Calculated properties

r2SCAN meta-GGA predicts that FeIr2Rh (I4/mmm, #139) has an energy above hull of 36 meV/atom, a cohesive energy of 6.18 eV/atom, a states at Fermi level of 0.71 per eV per atom, an unenhanced Sommerfeld coefficient of 6.76 mJ/(mol K²), a density of 16.51 g/cm³ and a formation energy with spin-orbit coupling of -0.098 eV/atom. r2SCAN meta-GGA predicts that TlBi2UO8 (Cmmm) has an energy above hull of 87 meV/atom, a cohesive energy of 4.65 eV/atom, a states at Fermi level of 0.18 per eV per atom, an unenhanced Sommerfeld coefficient of 5.2 mJ/(mol K²), a density of 8.89 g/cm³ and a formation energy with spin-orbit coupling of -1.676 eV/atom.